We ran LDA on Al$_{2}$As$_{3}$Ga$_{2}$N in P-4m2 and found that its unit cell volume is 153.3 Å³, its number of atoms in the cell is 8 and its volume per atom is 19.16 Å³. When In$_{2}$Pd$_{4}$Ti$_{3}$ in P-3m1 is calculated with MACE-MPA-0 (machine-learned potential), the unit cell volume is 150.8 Å³, the number of atoms in the cell is 9 and the volume per atom is 16.76 Å³. We ran optPBE-vdW on Cu$_{2}$IrTi in P4/nmm and found that its unit cell volume (Z = 2) is 111.8 Å³. We ran r2SCAN on CdEuO$_{7}$P$_{2}$ in P-1 and found that its unit cell volume is 282.9 Å³ and its number of atoms in the cell is 22. We ran PBEsol on GeSi$_{3}$Sn$_{2}$ in P3m1 and found that its unit cell volume (Z = 1) is 150.1 Å³. We ran r2SCAN on IrZn in Pm-3m and found that its unit cell volume is 27.06 Å³, its number of atoms in the cell is 2 and its volume per atom is 13.53 Å³. When Hg$_{2}$PbTe$_{4}$Zn in Pmm2 is calculated with PBE, the unit cell volume (8 atoms) is 303.9 Å³. We ran rev-vdW-DF2 on PtNiS4 in P2/m and found that its unit cell volume is 99.41 Å³ and its number of formula units Z is 1.